DFT (r2SCAN) predicts that the Fe-Co-Ni compound Fe8Co7Ni (#160) has a conventional cell volume (hexagonal axes, Z = 3) of 545.8 Å³.